Computed values

Formula & Symmetry & Method & Heat of formation [eV/atom] \\
\hline
YCu2 & P6/mmm, #191 & r²SCAN & -0.24 \\
RbPbSmBr6 & P-31c, #163 & r2SCAN+rVV10 & -1.74 \\